- monoclinic LaSb3Se6 (P21/m, No. 11): HSE06 hybrid DFT conventional cell volume 566.2 Å³, number of atoms in the cell 20
- CsCl-type AlRu: DFT (PBE) conventional cell volume (Z = 1) 27.09 Å³
- HfZr4Zn (P4/mmm): MACE-MPA-0 (machine-learned potential) conventional cell volume (6 atoms) 129.7 Å³
- monoclinic Li2Cu2In8As3PS8 (Pm, No. 6): r2SCAN meta-GGA conventional cell volume (Z = 1) 571.1 Å³
- orthorhombic MoCo (Pmma, No. 51): SCAN+rVV10 conventional cell volume 50.00 Å³, number of atoms in the cell 4, volume per atom 12.50 Å³
- tetragonal MgZr2Pt (P4mm, No. 99): DFT (PBEsol) conventional cell volume (Z = 1) 78.59 Å³, volume per atom 19.65 Å³
- monoclinic C15H20O2 (Cc, No. 9): r2SCAN+rVV10 conventional cell volume (148 atoms) 1295 Å³
- orthorhombic aluminium oxide hydroxide (Pmn21, No. 31): rev-vdW-DF2 conventional cell volume (Z = 2) 57.28 Å³